First-principles data

ximengite (BiPO4) by r²SCAN → number of 6s electrons per bismuth atom in filled states 1.9, barycentre of the filled part of the Bi 6s band referenced to the valence band edge E_v -7.59 eV, number of 6p electrons per bismuth atom in filled states 1.2, barycentre of the filled part of the Bi 6p band referenced to the valence band edge E_v -4.16 eV, number of 3p electrons per phosphorus atom in filled states 1.0, barycentre of the filled part of the P 3p band referenced to the valence band edge E_v -4.84 eV
InGaZnO4 (P2/m), In vacancy, an ordered alloy by HSE (remark: the host may rearrange around v_In(0); shallow levels aren't counted) → maximum stable charge 0 e
ScPd6Ge2 (P-62m) by r²SCAN → heat of formation -0.6 eV atom⁻¹
LuYO3 (C2), (11-1) surface, ending in O over LuO, O and 2 Y, from the bulk band edges by r²SCAN → E_vac − E_CBM 0.6 eV
Rb2PtS2 (Immm, #71), at 600 K by r²SCAN+rVV10 → intragrain lattice thermal conductivity along a for a grain size of 100 nm 3.1 W/m-K, lattice thermal conductivity along the b axis within a single 100 nm grain 0.76 W/m-K, grain-interior phonon thermal conductivity parallel to c at 100 nm grain size 0.79 W/m-K
Cu2InTe3 (Imm2, #44) by r²SCAN+rVV10 → copper 3d density of states at the Fermi energy per eV per copper atom 0.36, indium 5s density of states at the Fermi energy per eV per indium atom 0.016, indium 5p density of states at the Fermi energy per eV per indium atom 0.072, tellurium 5s density of states at the Fermi energy per eV per tellurium atom 0.010, tellurium 5p density of states at the Fermi energy per eV per tellurium atom 0.53
MoPd5Au4 (P4/mmm, #123) by r²SCAN → Mo quadrupolar asymmetry parameter η_Q 0.00, frequency of the uppermost Mo NQR line 0.316 MHz
Zn5S4Te (I-4, #82), (100) facet, 17.4 Å film by PBEsol+D3 → surface IP 5.3 eV
Ti8Fe6IrPt (I4/mmm, #139), -2% biaxial strain in the (110) plane by HSE12s → theoretical band gap 0.0 eV
HfTiFe4 (F-43m) by GGA-PBEsol (remark: doubtful) → N(E) within ~0.2 eV of E_F 1.018 states/eV per atom, spin polarization near the Fermi level -9.39 %, Hill shear modulus 82.86 GPa, Hill Young's modulus E_H 216.0 GPa, elastic modulus C11 266.9 GPa, elastic modulus C12 141.0 GPa
Ti4Ir2Zn3 (C2/m, #12) by r²SCAN → titanium 3d density of states at the Fermi energy per eV per titanium atom 1.17, iridium 5d density of states at the Fermi energy per eV per iridium atom 0.26, zinc 3d density of states at the Fermi energy per eV per zinc atom 0.021
ZnIn2TeSe3 (P1, #1) by r²SCAN + SOC → undoped electrical conductivity over relaxation time at 600 K 3.1e-05 ×10¹⁸ per Ω m s, undoped electrical conductivity over relaxation time at 900 K 0.0028 ×10¹⁸ per Ω m s
K3CoO3 (P63/m, #176) by r²SCAN+U → magnitude of C_Q(Co) 113 MHz, frequency of the uppermost Co NQR line 24.2 MHz, O-site V_zz -3.19 ×10²¹ V/m², O quadrupolar asymmetry parameter η_Q 0.43, magnitude of C_Q(O) 1.98 MHz, frequency of the uppermost O NQR line 0.573 MHz
NaTlCdS2 (C2/m, #12) by PET-OMAD-S (machine-learned potential) → heat of formation -0.7 eV atom⁻¹
U2Fe12P7 (P-6) by r²SCAN → DOS at E_F 0.33 per eV per atom
La4Cu3O4Se4 (I-42m, #121) by r²SCAN → lanthanum 5d density of states at the Fermi energy per eV per lanthanum atom 0.047, lanthanum 4f density of states at the Fermi energy per eV per lanthanum atom 0.023, copper 3d density of states at the Fermi energy per eV per copper atom 0.63, oxygen 2p density of states at the Fermi energy per eV per oxygen atom 0.048, selenium 4p density of states at the Fermi energy per eV per selenium atom 0.68
Sc5Hf2Zr4 (C2/m, #12) by r²SCAN → optical dielectric constant (real part, 633 nm) 2.4, imaginary part of the dielectric function at 633 nm 21
Cs2Cu2PaS4 (C2/m) by r²SCAN+rVV10 → E_above_hull 0.0 meV per atom, cohesive energy of the solid 4.56 eV atom⁻¹, volumetric mass density 5.68 g/cm3, ΔE_f with SOC -1.341 eV atom⁻¹
Ca2Ga3Al (Cm, #8) by r²SCAN → 400–700 nm absorption cross section per volume of a sphere in water in the small-particle limit 10 μm²/μm³, 700–1350 nm absorption cross section per volume of a sphere in water in the small-particle limit 4.1 μm²/μm³
MoSI (F-43m) by r²SCAN → gravimetric heat capacity at constant volume (298 K) 0.262 kJ/(kg K)
SrMg5In2 (Immm), (010) surface, 4.3 Å film by TM (remark: doubtful) → N(E) within ~0.2 eV of E_F 0.722 states/eV per atom
YbCo2Ge2 (I4/mmm, #139) by r²SCAN → heat of formation -0.5 eV atom⁻¹
Sc3Ru3Ge2Si (P-62m) by r²SCAN (remark: metallic, and in good metals electrons carry most of the heat) → electronic contribution to the thermal conductivity at 300 K (Wiedemann–Franz law) 8.8 W/m-K, B/G 1.63, longitudinal speed of sound 6.41 km s⁻¹, shear-wave speed c_s 3.72 km s⁻¹, mean sound velocity v_m 4.13 km s⁻¹, Debye temperature 490 K, minimum lattice thermal conductivity κ_min 1.2 W/m-K
ZnScInF6 (P312, #149) by r²SCAN → m_e* (DOS) 0.69 m₀, conduction band effective density of states N_c at 300 K 1.4e+19 cm^-3, ΔE to next CB 0.54 eV, m_h* 2.2 m₀, valence band DOS mass 3.2 m₀, N_V (300 K) 1.4e+20 cm^-3